{"compound": "cubic SnMgF6", "space_group": "Fm-3m", "method": "PBEsol", "unit cell volume [Å³]": 494.9, "number of atoms in the cell": 32, "volume per atom [Å³]": 15.47}
{"compound": "tetragonal SnTiSr2O6", "space_group": "P4/mmm", "method": "AM05", "unit cell volume (10 atoms) [Å³]": 127.7}
{"compound": "orthorhombic MoWTe4", "space_group": "Pnma", "method": "vdW-DF-cx", "volume of the unit cell [Å³]": 593.3, "number of formula units Z": 4}
{"compound": "rock-salt ThS", "method": "r2SCAN", "cell volume (8 atoms) [Å³]": 187.5}
{"compound": "YScInGa", "space_group": "F-43m", "method": "MACE-MPA-0 (machine-learned potential)", "volume of the unit cell (16 atoms) [Å³]": 372.2, "volume per atom [Å³]": 23.26}
{"compound": "tetragonal MoO2", "space_group": "I41/amd", "method": "r2SCAN+D3(BJ)", "cell volume [Å³]": 154.5, "number of atoms in the cell": 12}
{"compound": "tetragonal IrIn2O6", "space_group": "P42/mnm", "method": "r2SCAN", "conventional cell volume (18 atoms) [Å³]": 220.9}
{"compound": "rhombohedral Mn3Tl2CsCl9", "space_group": "R-3m", "method": "r2SCAN+U+rVV10", "conventional cell volume (hexagonal axes, Z = 3) [Å³]": 1166, "volume per atom [Å³]": 25.91}